DFT-LDA gives ScGaAlN3 (I4mm) (+4.5% shear strain between [110] and [001]) a directional harmonic mean hole mass ⟨1/mh*⟩⁻¹ of 0.333 m0.
revTPSS predicts that trigonal ordered Ge₀.₅Si₀.₅O₂ (P321, #150) (remark: doubtful) has a directional harmonic mean hole mass ⟨1/mh*⟩⁻¹ of 2.149 m0.
Experimentally, InP (F-43m) has a hole mass of 0.64 m_e (density-of-states). r2SCAN meta-GGA predicts that indium phosphide has a directional harmonic mean hole mass ⟨1/mh*⟩⁻¹ of 0.165 m0.
DFT (PBEsol) gives cubic ordered Ga₀.₂₅Al₀.₇₅As (P4̄3m, #215) a directional harmonic mean hole mass ⟨1/mh*⟩⁻¹ of 0.194 m0.